With r2SCAN+rVV10 shifted to the HSE06 gap, we obtain for rhombohedral LiGdTe2 [R-3m] a refractive index perpendicular to the c axis at 589 nm of 3.39 and a refractive index for 589 nm light polarised parallel to the c-axis of 3.11.
Calculations on C9H16O3 [P21] with r2SCAN+rVV10 shifted to the HSE06 gap yield a refractive index at 589 nm at 38° to the c axis of 1.55, a nb(589 nm) of 1.57 and a real part of the refractive index at 589 nm with the electric field 49° off the a axis of 1.61.
With r2SCAN shifted to the HSE06 gap, we obtain for triclinic RbMnTiS3 [P-1] a refractive index n at 6° from [010] (λ = 589 nm) of 2.28, a real part of the refractive index at 589 nm with the electric field 11° off the a axis of 2.55 and an index of refraction at 589 nm almost perpendicular to the ab-plane of 3.44.
Experimentally, TaSbO4 (stibiotantalite, Pna21) has a refractive index of 2.452 (at 589 nm, greatest principal value) and a refractive index of 2.37 (at 589 nm, least principal value). Calculations on TaSbO4 [Pnna] with r2SCAN shifted to the HSE06 gap yield a refractive index for 589 nm light polarised parallel to the a-axis of 2.38, a nb(589 nm) of 2.29 and a refractive index for 589 nm light polarised parallel to the c-axis of 2.27.
Calculations on Cu2UO2(PO4)2 [C2/m] with r2SCAN shifted to the HSE06 gap yield a real part of the refractive index at 589 nm with the electric field 14° off the a axis of 1.76, a nb(589 nm) of 1.85 and a refractive index at 589 nm at 31° to the c axis of 1.88.
Calculations on tetragonal GdCdSbO [P4/nmm] with r2SCAN shifted to the HSE06 gap yield a refractive index perpendicular to the c axis at 589 nm of 3.83 and a refractive index for 589 nm light polarised parallel to the c-axis of 3.87.
Calculations on monoclinic KNaCoO3 [C2/c] with r2SCAN+U shifted to the HSE06 gap yield a real part of the refractive index at 589 nm with the electric field 27° off the a axis of 2.10, a nb(589 nm) of 2.30 and a refractive index at 589 nm at 18° to the c axis of 2.59.
With r2SCAN+rVV10 shifted to the HSE06 gap, we obtain for monoclinic C12H10Br2CdN4S2 [C2/c] a refractive index at 589 nm at 5° to the c axis of 1.86, a refractive index at 589 nm nearly parallel to a* of 2.05 and a nb(589 nm) of 2.30.
With r2SCAN+rVV10 shifted to the HSE06 gap, we obtain for Sr2BrCl3 [Amm2] a refractive index for 589 nm light polarised parallel to the a-axis of 1.67, a nb(589 nm) of 1.64 and a refractive index for 589 nm light polarised parallel to the c-axis of 1.66.
With r2SCAN+rVV10 shifted to the HSE06 gap, we obtain for hexagonal ordered Rb0.5K0.5S [P-62m] a refractive index perpendicular to the c axis at 589 nm of 1.74 and a refractive index for 589 nm light polarised parallel to the c-axis of 2.00.
With r2SCAN+rVV10 shifted to the HSE06 gap, we obtain for monoclinic Na2AcPuSe4 [P2/m] a refractive index at 589 nm nearly parallel to a* of 2.25, a refractive index at 589 nm at 4° to the c axis of 2.45 and a nb(589 nm) of 2.52.
Calculations on hexagonal LiFeAlH6 [P6_3] with r2SCAN shifted to the HSE06 gap yield a refractive index perpendicular to the c axis at 589 nm of 2.09 and a refractive index for 589 nm light polarised parallel to the c-axis of 1.88.
With r2SCAN+rVV10 shifted to the HSE06 gap, we obtain for trigonal Cs3TlW2S8 [P-3m1] a refractive index perpendicular to the c axis at 589 nm of 2.60 and a refractive index for 589 nm light polarised parallel to the c-axis of 2.54.
With r2SCAN+U+rVV10 shifted to the HSE06 gap, we obtain for monoclinic Cs5FeO4 [P2_1/c] a real part of the refractive index at 589 nm with the electric field 36° off the a axis of 1.93, a refractive index n at 35° from [010] (λ = 589 nm) of 1.93 and a refractive index at 589 nm at 21° to the c axis of 1.99.
Calculations on orthorhombic Cs2CaIBr3 [Immm] with r2SCAN+rVV10 shifted to the HSE06 gap yield a refractive index for 589 nm light polarised parallel to the a-axis of 1.72, a nb(589 nm) of 1.74 and a refractive index for 589 nm light polarised parallel to the c-axis of 1.73.
With r2SCAN shifted to the HSE06 gap, we obtain for rhombohedral K3(B12H12)I [R-3m] a refractive index perpendicular to the c axis at 589 nm of 1.82 and a refractive index for 589 nm light polarised parallel to the c-axis of 1.81.